Calculated properties

At the r²SCAN level, CuHg2BS4 (#82) shows a compression modulus of 81 GPa.
At the r²SCAN+U level, HfVI6 (R3) shows a compression modulus of 9 GPa.
At the r²SCAN level, Ba3YIrO6 (#167) shows a compression modulus of 111 GPa.
At the r²SCAN level, ScNiZn2 (#63) shows a compression modulus of 109 GPa.
At the r²SCAN+rVV10 level, Cu2CdGeTe2Se2 (#42) shows a compression modulus of 60 GPa.
According to r²SCAN, Hf2Ti3N4 (#164) has a compression modulus of 242 GPa.
At the PET-OMat-S (machine-learned potential) level, Mg3Y3PdSi2 (#189) shows a compression modulus of 73 GPa.
According to r²SCAN, BaCaPd2Al4 (Amm2) has a compression modulus of 55 GPa.
According to r²SCAN+rVV10, Cs5SnSbP2 (Pnma) has a compression modulus of 17 GPa.
At the r²SCAN level, La3RhGa (#12) shows a compression modulus of 45 GPa.
At the GGA-PBEsol level, Li2SrNiCuN2 (#119) shows a compression modulus of 92 GPa.
At the r²SCAN level, Y4RuGa12 (#229) shows a compression modulus of 89 GPa.